Task: estimate the r²SCAN+rVV10 result for MoW2S4Se2 (P-6m2, no. 187).
Answer: cell volume V 175.7 Å³ and number of atoms in the cell 9

Q: What does r²SCAN give for Zr5C3Bi2 (R-3m)?
A: The cell volume V (hexagonal axes) is 528.6 Å³ and the number of atoms in the cell is 30.